{"formula": "BaCaGa4O8", "sg": "Imm2", "xc": "r2SCAN meta-GGA", "electron mass (along c) [m_e]": 0.35, "electron mass (along b) [m_e]": 0.37, "electron mass (along a) [m_e]": 0.42}
{"formula": "1T-TiTe₂", "expt.": "a = 3.77, c = 6.51 Å (CdI2 type (C6)), density = 6.26 g/cm³ (CdI2 type, X-ray diffraction)", "xc": "r²SCAN+D3(BJ)", "lattice constant a [Å]": 3.779, "lattice constant c [Å]": 6.541, "density [g/cm³]": 6.220, "mean distance to the nearest neighbour [Å]": 2.762, "shortest distance from Ti to another atom [Å]": 2.762}